Q: What does an independent-particle absorption spectrum (r²SCAN, shifted to HSE06's gap) give for cesium phosphate (space group Imm2, orthorhombic) (gap: HSE06, wavelength: 589, thickness: 500)?
A: The theoretical height of the onset of absorption above the band gap is 0.88 eV, the spread of the onset of absorption between polarisations is 0.22 eV, the absorption coefficient at 589 nm is 0.00 per μm, the limiting solar efficiency of a film 500 nm thick is 0.0 %, the refractive index at 589 nm is 1.67 and the birefringence at 589 nm is 0.016.

Q: What does an independent-particle absorption spectrum (r²SCAN+rVV10, shifted to HSE06's gap) give for Sn₂ZrSeS₅ (space group P3m1, trigonal) (gap: HSE06, wavelength: 589, thickness: 500)?
A: The theoretical height of the onset of absorption above the band gap is 0.85 eV, the spread of the onset of absorption between polarisations is 0.36 eV, the absorption coefficient at 589 nm is 5.19 per μm, the limiting solar efficiency of a film 500 nm thick is 10.9 %, the refractive index at 589 nm is 3.42 and the birefringence at 589 nm is 0.609.

Q: What does an independent-particle absorption spectrum (r²SCAN+rVV10, shifted to HSE06's gap) give for chalcopyrite GaInP₂ (space group I-42d, tetragonal) (gap: HSE06, wavelength: 589, thickness: 500)?
A: The theoretical height of the onset of absorption above the band gap is 0.05 eV, the refractive index at 589 nm is 3.44 and the birefringence at 589 nm is 0.034.

Q: What does an independent-particle absorption spectrum (r²SCAN+rVV10, shifted to G0W0's gap) give for NaGeCl3 (space group R-3) (gap: G0W0, wavelength: 589, thickness: 500)?
A: The theoretical height of the onset of absorption above the band gap is 0.03 eV, the refractive index at 589 nm is 1.79 and the birefringence at 589 nm is 0.039.

Task: estimate the an independent-particle absorption spectrum (r²SCAN+rVV10, shifted to HSE06's gap) result for Rb₂GeI₂Br₂ (space group Fmm2, orthorhombic) (gap: HSE06, wavelength: 589, thickness: 500).
Answer: theoretical height of the onset of absorption above the band gap 0.01 eV, refractive index at 589 nm 2.34 and birefringence at 589 nm 0.147

Task: estimate the an independent-particle absorption spectrum (r²SCAN, shifted to HSE06's gap) result for Sr₆Si₂NH (space group I4/m, tetragonal) (gap: HSE06, wavelength: 589, thickness: 500).
Answer: theoretical height of the onset of absorption above the band gap 0.01 eV, spread of the onset of absorption between polarisations 0.01 eV, absorption coefficient at 589 nm 25.98 per μm, limiting solar efficiency of a film 500 nm thick 30.8 %, refractive index at 589 nm 3.92 and birefringence at 589 nm 0.050

Task: estimate the an independent-particle absorption spectrum (r²SCAN, shifted to HSE06's gap) result for TiK₄SiS₆ (space group Cm, monoclinic) (gap: HSE06, wavelength: 589, thickness: 500).
Answer: theoretical height of the onset of absorption above the band gap 0.16 eV, spread of the onset of absorption between polarisations 0.06 eV, absorption coefficient at 589 nm 0.00 per μm, limiting solar efficiency of a film 500 nm thick 2.5 %, refractive index at 589 nm 2.04 and birefringence at 589 nm 0.178